Calculated properties

- Zr3Ca2O8 [R-3m]: DFT-r2SCAN magnetic moment 0.00 μB/formula unit
- VCuSr3O6 [R-3c]: PBE+U total spin moment 0.00 μB/formula unit
- Ga2Te3 [Cc]: r2SCAN+rVV10 total magnetic moment 0.00 μB per formula unit
- Co2Fe2La [I4/mmm]: DFT-PBE magnetic moment per formula unit 7.33 μB
- Ta8Ir [R-3]: optB86b-vdW magnetic moment 0.00 μB per formula unit
- MoCo [Pm-3m]: DFT (LDA) (remark: another spin order may be lower) total spin moment 1.34 μB per formula unit
- KCuHF6 [P1]: DFT-r2SCAN net magnetic moment 1.00 μB/formula unit
- spinel Ni2GeO4: PBEsol+SOC (remark: other calculations of this phase find no net moment) net magnetic moment 3.99 μB per formula unit
- Al2CuCsS4 [Pma2]: DFT-HSE06 total magnetic moment per formula unit 0.00 μB
- MnRuSn4 [I422]: DFT (LDA) (remark: other calculations of this phase find no net moment) total spin moment 2.80 μB/formula unit
- MnHfB4 [Pbam]: DFT-r2SCAN total magnetic moment per formula unit 0.00 μ_B
- Ru4TiBa6CsO18 [P3m1]: r2SCAN+rVV10 net moment per formula unit 0.00 μB
- Cr2FeGaN [P4/mmm]: DFT-r2SCAN total magnetic moment 0.00 μB per formula unit
- AlCoZr [Cmcm]: DFT-PBE total magnetic moment per formula unit 0.00 μ_B
- Ir2Mn [Cmmm]: DFT (LDA) total magnetic moment 0.48 μB per formula unit
- cubanite (CuFe2S3) [Pnma]: RPBE (remark: in its own antiferromagnetic order) net moment 0.00 μB/formula unit